Calculations on tetragonal FeLaBaO4 [#107] with hybrid DFT (HSE06) (remark: other calculations of this phase find no net moment) yield a total magnetic moment of 5.00 μB/formula unit.
With r²SCAN+rVV10, we obtain for monoclinic Al2Y2SrGe2Te3 [#8] a total magnetic moment of 0.00 μB/formula unit.
Calculations on hexagonal TiCs2PCl [#187] with DFT (r2SCAN) (remark: another spin order may be lower) yield a total magnetic moment of 1.88 μB/formula unit.
With DFT (r2SCAN), we obtain for monoclinic Li29Zn2O(CN2)15(NH2) [#8] a total magnetic moment of 0.00 μB/formula unit.
Calculations on hexagonal Ru2Mg4LiH13 [#194] with r²SCAN+rVV10 yield a total magnetic moment of 0.00 μB/formula unit.
Calculations on orthorhombic Ni3CoNb2Si4 [#21] with DFT (PBEsol) (remark: another spin order may be lower) yield a total magnetic moment of 0.84 μB/formula unit.
Calculations on tetragonal CuNi2V [#123] with DFT (r2SCAN) yield a total magnetic moment of 0.19 μB/formula unit.
Calculations on orthorhombic AgLa3O5 [#61] with DFT (r2SCAN) yield a total magnetic moment of 0.00 μB/formula unit.
With r²SCAN+rVV10, we obtain for orthorhombic YSr2KSe4 [#65] a total magnetic moment of 0.00 μB/formula unit.
With r²SCAN+rVV10, we obtain for rhombohedral SnAgSe2 [#166] a total magnetic moment of 0.00 μB/formula unit.
With DFT (PBEsol), we obtain for A-site-ordered perovskite Sn4Cu3SrO12 a total magnetic moment of 3.0 μB/formula unit.
With r²SCAN+U, we obtain for AcCrO3 [Pm-3m] a total magnetic moment of 0.00 μB/formula unit.
With vdW-DF3-opt2, we obtain for La2AsI2 [P-3m1] a total magnetic moment of 0.00 μB/formula unit.
With DFT (r2SCAN), we obtain for V6IrGa [Pm-3] a total magnetic moment of 0.00 μB/formula unit.
Calculations on Si2TeS3 [P21] with r²SCAN+rVV10 yield a total magnetic moment of 0.00 μB/formula unit.
With DFT (r2SCAN), we obtain for tetragonal PuCs2O4 [#139] a total magnetic moment of 0.00 μB/formula unit.
Calculations on Co3P [Cmcm] with DFT (r2SCAN) yield a total magnetic moment of 2.79 μB/formula unit.
Calculations on monoclinic V2AlYbO8 [#12] with hybrid DFT (HSE06) (remark: the magnetic order is undecided) yield a total magnetic moment of 0.00 μB/formula unit.
With r²SCAN+rVV10, we obtain for monoclinic Sn2SiF8 [#5] a total magnetic moment of 0.00 μB/formula unit.
With BEEF-vdW, we obtain for orthorhombic Co5Ti3 [#65] a total magnetic moment of 0.80 μB/formula unit.
Calculations on rhombohedral TiCoO3 [#148] with revTPSS (remark: in its own antiferromagnetic order) yield a total magnetic moment of 0.00 μB/formula unit.
With r²SCAN+rVV10, we obtain for RbGaBr4 [I41/a] a total magnetic moment of 0.00 μB/formula unit.
Calculations on Ti6Co5Ni [Immm] with DFT (r2SCAN) (remark: another spin order may be lower) yield a total magnetic moment of 3.29 μB/formula unit.
Calculations on CdLa2MnO6 [R-3] with vdW-DF-cx (remark: another spin order may be lower) yield a total magnetic moment of 3.0 μB/formula unit.